Simulation summary

With r2SCAN meta-GGA, we obtain for wurtzite MgO a bulk modulus of 121 GPa. In the lab, MgO (Fm-3m) shows a bulk modulus of 162.2 GPa (298 K, isothermal).